Rb2CrBr2Cl2 (Cmce) by r2SCAN+SOC -> orbital moments (spins along c, Br) 0.002 μB, orbital moments (spins along b, Br) 0.002 μB
K2MnF5 (C2/c) by r2SCAN+SOC -> orbital moments (spins along [0.01 0 1], Mn) -0.026 μB
cubic Ni₄CoFeS₈ (No. 216) by r2SCAN+SOC -> orbital moments (spins along a, Ni) 0.041 μB, orbital moments (spins along a, Co) 0.080 μB, orbital moments (spins along a, Fe) 0.039 μB
NbV2As3 (Pmc21) by r2SCAN+SOC -> orbital moments (spins along c, Nb) -0.002 μB
monoclinic LiTi₂Cl₆ (No. 12) by r2SCAN+SOC -> orbital moments (spins along b, Ti) -0.017 μB, orbital moments (spins along [−0.32 0 1], Ti) -0.022 μB
orthorhombic VZn₂ (No. 63) by r2SCAN+SOC -> orbital moments (spins along c, V) -0.023 μB
Cr2CoNi9 (P4/mmm) by r2SCAN+SOC -> orbital moments (spins along c, Co) 0.071 μB, orbital moments (spins along a, Co) 0.075 μB
tetragonal SrFeSn₃ (No. 107) by r2SCAN+SOC -> orbital moments (spins along c, Sr) -0.002 μB, orbital moments (spins along a, Sr) -0.002 μB
monoclinic IrPd₂Pt₆ (No. 12) by r2SCAN+SOC -> orbital moments (spins along b, Pd) -0.010 μB
tetragonal FeSn₄ (No. 123) by r2SCAN+SOC -> orbital moments (spins along c, Fe) 0.077 μB, orbital moments (spins along a, Fe) 0.081 μB
V2CrAl (P4/mmm) by r2SCAN+SOC -> orbital moments (spins along c, V) -0.021 μB, orbital moments (spins along a, V) -0.023 μB
hexagonal Hf₃Zr₃FeAl₂ (No. 189) by r2SCAN+SOC -> orbital moments (spins along c, Hf) -0.005 μB, orbital moments (spins along [120], Zr) 0.000 μB, orbital moments (spins along [120], Fe) 0.022 μB